Calculated properties

compound  symmetry  system  theory  calculated Eg [eV]
InAl5As3Bi3  P3m1, #156  with the lattice vectors of InAl5As3Sb3  hybrid DFT (HSE06)  0.4
BaPd2InAl  P4/nmm  -  DFT (LDA)  0.0
HfPtO4  I4_1md, #109  -  DFT-PBEsol  1.1
In2ZrTi  P4mm, #99  -  hybrid DFT (HSE06)  0.0
AlSeI  Pca2_1, #29  -  hybrid DFT (HSE06)  3.8
Hf2ZrPtS8  C2/m  -  DFT-PBEsol  0.3
ZrCo4Sn  F-43m, #216  -  DFT (LDA)  0.0
Sn2SeSO10  C2, #5  -  hybrid DFT (HSE06)  4.3
Li2UGeSe4  P2/m, #10  -  hybrid DFT (HSE06)  1.6
RbNa6BiO6  R-3m, #166  -  hybrid DFT (HSE06)  2.7
ZrSn2S3Se3  P3m1  +0.75% uniaxial strain along [11-20]  GW (G₀W₀@r2SCAN)  1.4
La4Zn3O4TeSe2S2  I-4m2, #119  -  HSEsol  2.1